DFT results

Formula	Symmetry	System	Method	Remark	Result
Hf4ZrC4	I4/m	-	r2SCAN	-	volume per atom 14.0 Å^3/atom
Mg14MnBi	P-6m2	neutral Mn-on-Mg antisite (next to 10 Mg and 2 Mn), 32-atom cell	HSE06	doubtful	M_tot per cell 12.29 μ_B
Cr3RhTe8	R-3m	-	r2SCAN+rVV10	-	number of electrons in occupied 5p states per Te atom 4.2; occupied Te 5p band center relative to the Fermi level -2.57 eV
NaPbMgInSe4	Imma	-	r2SCANh	-	theoretical VBM–CBM gap 0.45 eV
Zr2Bi	C2/m	-	r2SCAN	-	shortest Zr–Bi bond length 3.03 Å
YHfNbO6	P-31c	-	r2SCAN	doubtful: two programs disagree under PBEsol	hole conductivity effective mass (directional harmonic mean) 2.186 m_0
Fe8Co2Si	C2/m	(113) surface	r2SCAN	-	γ_surf 2.50 J/m^2
CaMg3Si4O12	C2	-	r2SCAN	signs depend on the cell's orientation	piezoelectric stress constant (e34) -0.08 C m⁻²; piezoelectric stress constant (e36) -0.01 C m⁻²